First-principles data

crystal & space group & case & theory & remark & result \\
\hline
AuBaMg2(001) surface & #63 & 8.4 Å slab & PBEsol & - & surface energy 0.74 J m⁻² \\
Ba2CsO10Ta3 & #123 & O self-interstitial & r2SCAN with HSE06 band edges & - & ZPL energy for electron capture by the +1 charge state 1.92 eV; reorganisation energy λ for electron capture by a centre of charge +1 1.62 eV; mean phonon energy ħω for electron capture at q = +1 58 meV; lower limit of the Huang-Rhys parameter for electron capture at q = +1 27.7; configuration-coordinate crossing-point barrier for electron capture by the +1 charge state 0.01 eV \\
AlLiSi3 & #62 & - & r2SCAN & - & modulus of rigidity (G) 45 GPa; E 113 GPa \\
CuS7SnTb3 & #173 & Sn-on-Tb antisite & HSE06 & further charges may be stable; 4f levels left out & ε(+/-) − E_v 0.67 eV; E_c − ε(+/-) 1.89 eV \\
Hf3S2Se4Te2Ti & #8 & - & vdW-DF-C09 & doubtful: it includes the strain energy of another functional's geometry & Hf2SSe2Te–Ti2SSe2Te mixing energy (Pm endmembers as reference) 13.88 meV/atom \\
Ba4Br4IP & #8 & - & PBEsol & - & formation enthalpy -2.01 eV atom⁻¹ \\
MgCu2-type BaRh2 & - & - & r2SCAN & - & average Ba Bader charge 1.11 e; average Rh Bader charge -0.55 e \\
Mn2Fe5Al & P4/mmm & double counting: fixed, bands: pbesol, kelvin: 600 & PBEsol+DMFT at 600 K with a fixed double counting, paramagnetic & - & band gap of the paramagnetic state from DMFT 0.0 eV; maximum persistent local magnetic moment along one axis in the paramagnetic state (DMFT) 2.77 μB; maximum DMFT instantaneous local moment √⟨m_z²⟩ 3.12 μB \\